| compound | space group | system | functional | result |
|---|---|---|---|---|
| monoclinic In2GaTeSe2 | #8 | 2D sheet, layer count 2 | rVV10 | cleavage energy 0.35 J/m² |
| tetragonal Ti2VGa | #131 | - | r²SCAN | titanium 3d occupation number per atom 2.9; centroid of the occupied Ti 3d PDOS (EF = 0) -1.36 eV; vanadium 3d occupation number per atom 3.9; centroid of the occupied V 3d PDOS (EF = 0) -1.39 eV; gallium 4s occupation number per atom 1.2; centroid of the occupied Ga 4s PDOS (EF = 0) -7.05 eV |